First-principles data

Formula, Space group, Theory, Result
Ca3Mg4, P63/m, r²SCAN, Ca 3d partial density of states at the Fermi level per eV per Ca atom 0.90
tetragonal Zr5Cd3, "P4/mmm, tetragonal", r²SCAN, Zr 4d partial density of states at the Fermi level per eV per Zr atom 1.06; Cd 4d partial density of states at the Fermi level per eV per Cd atom 0.011